First-principles data

[HSE] phenacite (Be2SiO4): cell volume (hexagonal axes, Z = 18) = 1106 Å³
[r²SCAN] La2PtZn4Ge3 (P-4m2): cell volume = 194.1 Å³, number of atoms in the cell = 10
[r²SCAN] LuIn6GaN8 (P3m1): cell volume = 243.2 Å³, number of formula units Z = 1, volume per atom = 15.20 Å³
[GGA-PBE] W (Im-3m): cell volume = 32.23 Å³, number of atoms in the cell = 2
[PET-MAD-S 1.6 (machine-learned potential)] L12 InPt3 (Pm-3m): cell volume = 64.74 Å³, number of atoms in the cell = 4
[r²SCAN] Ca3TiOS4 (P1): cell volume (Z = 8) = 1485 Å³
[r²SCAN] YSc2N3 (Immm): cell volume = 150.1 Å³, number of formula units Z = 2
[r²SCAN] KC2N3 (P-62m): cell volume (18 atoms) = 241.7 Å³
[r²SCAN] Ti2MoIr (Fm-3m): cell volume = 240.6 Å³, number of formula units Z = 4
[PET-OMat-S+D3(BJ) (machine-learned potential)] MgZnHg4S6 (Cm): cell volume = 577.2 Å³, number of formula units Z = 2, volume per atom = 24.05 Å³
[GGA-PBE] Cs2AgLaCl6 (Fm-3m): cell volume = 1368 Å³, number of atoms in the cell = 40, volume per atom = 34.21 Å³
[r²SCAN] Sc6GaN6 (I4/mmm): cell volume = 308.1 Å³, number of atoms in the cell = 26